Crystal	Space group	Case	Theory	Remark	Result	experimental value
Ba3Ta6Si4O26	P-62m	-	r2SCAN meta-GGA	-	vibrational free energy F<sub>vib</sub> at T = 50 K 75 meV per atom; vibrational free energy F<sub>vib</sub> at T = 100 K 74 meV per atom; vibrational free energy F<sub>vib</sub> at T = 200 K 64 meV per atom; vibrational free energy F<sub>vib</sub> at T = 298 K 47 meV per atom; vibrational free energy F<sub>vib</sub> at T = 600 K -39 meV per atom; vibrational free energy F<sub>vib</sub> at T = 1000 K -206 meV per atom	-
Sc<sub>4</sub>GeTe<sub>3</sub>	Cmmm	-	r2SCAN meta-GGA	-	√⟨u²⟩ per Cartesian component for Sc at 0 K 0.050 Å; √⟨u²⟩ per Cartesian component for Ge at 0 K 0.041 Å; √⟨u²⟩ per Cartesian component for Te at 0 K 0.038 Å	-
BaPdCr2O8	P-3	-	HSE06 hybrid DFT	-	calculated E<sub>g</sub>^dir 2.77 eV	-
barium lanthanum manganese oxide BaLa<sub>3</sub>Mn<sub>4</sub>O<sub>12</sub>	Im-3m	-	HSE06 hybrid DFT	-	calculated E<sub>g</sub> (one spin channel) 4.53 eV	-
cesium gallium chromium oxide CsGaCr<sub>2</sub>O<sub>8</sub>	C2/m	-	r2SCAN meta-GGA	-	V<sub>zz</sub>(Cs) -7.10 ×10²¹ V/m²; asymmetry parameter of the electric field gradient at Cs 0.42; size of the Cs NMR quadrupolar coupling C<sub>Q</sub> 0.589 MHz; Cs NQR frequency ν<sub>NQR</sub> (highest line) 0.124 MHz; V<sub>zz</sub>(Ga) 1.10 ×10²¹ V/m²; asymmetry parameter of the electric field gradient at Ga 0.53	-
IrSCl	P3m1	-	r²SCAN shifted to the HSE06 gap+SOC	-	calculated E<sub>onset</sub> − E<sub>g</sub> 0.12 eV; direct absorption onset at α = 10 μm⁻¹ 2.68 eV; coefficient of direct absorption for 589 nm light 0.00 per μm; ideal solar cell efficiency for a 0.5 μm thick absorber with direct absorption only 13.4 %	-
intermetallic La<sub>2</sub>Ru<sub>2</sub>Zn<sub>3</sub>	C2/m	-	r2SCAN meta-GGA	-	ħω_p 2.8 eV; root-mean-square Fermi velocity 0.33 ×10⁶ m/s; ω<sub>log</sub> 8.9 meV; Allen–Dynes root-mean-square phonon frequency ω<sub>2</sub> 11 meV; electron-phonon coupling constant λ times mean square phonon energy 88 meV²; λ-weighted median phonon energy 9.1 meV	-
intermetallic TiCrNi<sub>6</sub>	P-6m2	-	r2SCAN meta-GGA	-	ρλ product along the least favorable axis 19.4 ×10⁻¹⁶ Ω m²	-
Pr3WO6Cl3	P63/m	-	r2SCAN meta-GGA	-	incompressibility 106 GPa	-
bismuth chromium sulfide BiCrS<sub>2</sub>	P2/c	-	r2SCAN meta-GGA	-	E<sub>hull</sub> 0.0 meV per atom; cohesive energy 3.68 eV atom⁻¹; mass density 6.14 g/cm³; energy of formation including the spin-orbit interaction -0.742 eV atom⁻¹	-
barium lanthanum indium sulfide BaLa<sub>2</sub>In<sub>2</sub>S<sub>7</sub>	Pbam	electron transport	HSE06+SOC	-	(S²σ/τ)_max at T = 600 K 10 ×10¹⁰ W/(m K² s); (S²σ/τ)_max at T = 900 K 18 ×10¹⁰ W/(m K² s)	-
ZrAl	Pbcm	-	r2SCAN meta-GGA	-	calculated band-gap energy 0.00 eV	ZrAl (Cmcm): band gap = 0 eV (metallic, no gap)
intermetallic Ag<sub>2</sub>Au<sub>3</sub>Sn	P1	-	DFT (PBEsol)	-	formation enthalpy -0.09 eV atom⁻¹	-
lithium copper vanadate	Imma	-	r2SCAN meta-GGA	-	vibrational free energy F<sub>vib</sub> at T = 50 K 71 meV per atom; vibrational free energy F<sub>vib</sub> at T = 100 K 70 meV per atom; vibrational free energy F<sub>vib</sub> at T = 200 K 62 meV per atom; vibrational free energy F<sub>vib</sub> at T = 298 K 47 meV per atom; vibrational free energy F<sub>vib</sub> at T = 600 K -35 meV per atom; vibrational free energy F<sub>vib</sub> at T = 1000 K -198 meV per atom	-
kesterite copper magnesium tin selenide (1 1 0)	-	outermost layer Se, subsurface CuMg, from the bulk band edges	r2SCAN meta-GGA	-	surface ionization potential (IP) 5.47 eV	-
C<sub>14</sub>H<sub>8</sub>Cd<sub>3</sub>N<sub>10</sub>S<sub>6</sub>	P-1	-	HSE06 hybrid DFT	-	calculated E<sub>g</sub>^dir 3.70 eV; calculated band gap with SOC 3.68 eV	-
calcium nickel oxide CaNi<sub>7</sub>O<sub>12</sub>	Im-3	-	r2SCAN meta-GGA	-	Curie point temperature 450 K; T<sub>MFA</sub> 632 K; Θ<sub>CW</sub> 293 K; bandwidth of the spin-wave dispersion 1020 meV	-
calcium cobalt boride CaCo<sub>2</sub>B<sub>2</sub>	I4/mmm	-	r2SCAN meta-GGA	-	atomic volume 12.4 Å^3/atom	-
TmPtAl	Pnma	-	r2SCAN meta-GGA	-	orbital-resolved DOS at E<sub>F</sub> for Tm 5d (eV⁻¹ per Tm atom) 0.48; orbital-resolved DOS at E<sub>F</sub> for Pt 5d (eV⁻¹ per Pt atom) 0.14; orbital-resolved DOS at E<sub>F</sub> for Al 3p (eV⁻¹ per Al atom) 0.37	-
strontium lutetium oxide	Pnma	electron transport	r²SCAN+SOC	-	Seebeck coefficient S at T = 300 K and doping concentration 1e+18 cm⁻³ -456 μV K⁻¹; Seebeck coefficient S at T = 300 K and doping concentration 1e+19 cm⁻³ -262 μV K⁻¹; Seebeck coefficient S at T = 300 K and doping concentration 1e+20 cm⁻³ -98 μV K⁻¹; Seebeck coefficient S at T = 300 K and doping concentration 1e+21 cm⁻³ -24 μV K⁻¹	-
copper scandium sulfide CuScS<sub>2</sub>	Pnma	300 K	r2SCAN meta-GGA	-	frequency ω at which the normalized cumulative κ<sub>L</sub> of 100 nm grains reaches 50% 55 cm-1; frequency ω at which the normalized cumulative κ<sub>L</sub> of 100 nm grains reaches 90% 213 cm-1	-
BiInSn2Se5	Cmc21	-	r²SCAN shifted to the HSE06 gap+SOC	-	refractive index extrapolated to infinite wavelength 3.79; ion-clamped dielectric constant 14.4; RI at 589 nm 4.60; Δn(λ → ∞) 0.447; double refraction for 589 nm light 0.504; direct absorption onset at α = 1 μm⁻¹ 1.12 eV	-
potassium manganese telluride KMnTe<sub>2</sub>	I-4m2	-	r2SCAN meta-GGA	-	rigidity modulus 9 GPa; Young's modulus E 23 GPa	-
costibite cobalt sulfoantimonide	-	-	DFT-LDA	doubtful: it includes the strain energy of another functional's geometry	formation enthalpy -0.53 eV atom⁻¹	-